First-principles data

orthorhombic Fe3Co3Ni2 (#71) by r2SCAN → ΔE_hull 38 meV atom⁻¹, E_coh per atom 4.82 eV per atom, DOS(E_F) 0.43 per eV per atom, γ_band 8.16 mJ/(mol K²), calculated density 8.55 g/cm^3
orthorhombic BaPd3Bi (#74) by r2SCAN+rVV10 → ΔE_hull 61 meV atom⁻¹, E_coh per atom 4.13 eV per atom, DOS(E_F) 0.50 per eV per atom, γ_band 5.85 mJ/(mol K²), calculated density 9.02 g/cm^3, energy of formation including the spin-orbit interaction -0.486 eV per atom
amorphous In2O3–ZnO–WO3 (37.9 mol% In2O3, 35.9 mol% ZnO, 26.2 mol% WO3) by r2SCAN+rVV10 (remark: a learned potential made the glass) → lattice vibrational entropy at 300 K 2.73 k_B per atom, ZPE 63.5 meV atom⁻¹
monoclinic Ba2AcPaN4 (#10) by r2SCAN → ΔE_hull 28 meV atom⁻¹, E_coh per atom 5.41 eV per atom, DOS(E_F) 0.06 per eV per atom, γ_band 1.04 mJ/(mol K²), calculated density 8.16 g/cm^3, energy of formation including the spin-orbit interaction -1.278 eV per atom